Computed values

According to r²SCAN+U, LiO3Pu [Pnma] has a unit cell volume (20 atoms) of 252.6 Å³ and a volume per atom of 12.63 Å³. At the r2SCAN meta-GGA level, Ba3O9Sc4 [R-3m] shows a unit cell volume (hexagonal axes, Z = 3) of 690.7 Å³. At the DFT (PBEsol) level, Al3Cu3Ru [R3m] shows a unit cell volume (hexagonal axes, Z = 3) of 279.3 Å³. At the r2SCAN meta-GGA level, Fe6HSi2 [Fm-3m] shows a unit cell volume (36 atoms) of 382.3 Å³.